Calculated properties

Task: estimate the HSE06 hybrid DFT result for orthorhombic GaIn₃Sb₃As (Pmm2).
Answer: volume of the unit cell (8 atoms) 252.9 Å³ and volume per atom 31.61 Å³

Task: estimate the DFT (PBEsol) result for Hg8SeTe7 (Pmm2).
Answer: volume of the unit cell 542.1 Å³, number of formula units Z 1 and volume per atom 33.88 Å³

Task: estimate the DFT (PBEsol) result for tetragonal LaTaO₄ (P4̄m2).
Answer: volume of the unit cell (Z = 1) 74.06 Å³

Q: What does DFT (PBE) give for LaSb(BO3)2 (P-1)?
A: The volume of the unit cell (Z = 2) is 274.4 Å³.

Q: What does r2SCAN meta-GGA give for trigonal Co₃Be₂Si (P3̄m1)?
A: The volume of the unit cell (Z = 2) is 109.0 Å³.

Task: estimate the PET-MAD-S 1.6 (machine-learned potential) result for orthorhombic ZnSiP₂ (Pmn2₁).
Answer: volume of the unit cell (8 atoms) 152.2 Å³

Q: What does r2SCAN+rVV10 give for Ba6SnO2 (C2/m)?
A: The volume of the unit cell is 737.1 Å³, the number of formula units Z is 2 and the volume per atom is 40.95 Å³.

Task: estimate the DFT (PBE) result for cubic perovskite AgMgF3 (Pm-3m).
Answer: volume of the unit cell (5 atoms) 64.65 Å³

Task: estimate the WC result for AgZnPS2O2 (C2).
Answer: volume of the unit cell (14 atoms) 244.2 Å³

Task: estimate the DFT (PBEsol) result for Ti2Ta5Nb (I4/mmm).
Answer: volume of the unit cell 276.6 Å³ and number of formula units Z 2

Q: What does DFT (PBE) give for AlN?
A: The volume of the unit cell (Z = 2) is 42.68 Å³ and the volume per atom is 10.67 Å³.

Q: What does SevenNet-0 (machine-learned potential) give for tetragonal Ba₃In₂O₅F₂ (I4/mmm)?
A: The volume of the unit cell (24 atoms) is 420.4 Å³ and the volume per atom is 17.52 Å³.